DFT results

Compound; Space group; Functional; Result
NiSrAs; P-6m2; r2SCAN meta-GGA; unit-cell volume (Z = 1) 64.62 Å³
B2 RhAl; Pm-3m; r2SCAN meta-GGA; unit-cell volume (Z = 1) 26.40 Å³
Be₃Th₂Ge; P-6m2; r2SCAN meta-GGA; "unit-cell volume (6 atoms) 113.5 Å³; volume per atom 18.92 Å³"
Nb2Co3Ag; Ama2; r2SCAN meta-GGA; unit-cell volume (Z = 4) 332.3 Å³
Eu5Rh2; C2/c; r2SCAN+rVV10; "unit-cell volume 800.5 Å³; number of formula units Z 4; volume per atom 28.59 Å³"
ZnTiZrN; Cmcm; r2SCAN meta-GGA; "unit-cell volume (16 atoms) 229.6 Å³; volume per atom 14.35 Å³"
Si5GeP8; Pm; DFT (PBE); unit-cell volume (14 atoms) 289.7 Å³
V6Pd2CuAu; Amm2; vdW-DF3-opt2; "unit-cell volume (20 atoms) 275.4 Å³; volume per atom 13.77 Å³"